Calculated properties

Q: What does r²SCAN+rVV10 shifted to the HSE06 gap give for K3Pr2SmSe6 in C2/m?
A: The n∞ is 2.29, the ion-clamped dielectric constant is 5.26, the optical constant n at 589 nm is 2.46, the birefringence Δn at long wavelengths is 0.139, the Δn at 589 nm is 0.195 and the νd is 9.5.